| formula | space group | system | method | energy of formation of the defect with the Fermi energy at the gap centre, in the growth limit that favours it [eV] |
|---|---|---|---|---|
| C3H3O3N7 | P-1 | Ga_C | the study of a defect (r2SCAN+rVV10, against HSE06's band edges) | 2.92 |
| AlBeAsTe | R3m | H_i | the study of a defect (r2SCAN, against HSE06's band edges) | 1.92 |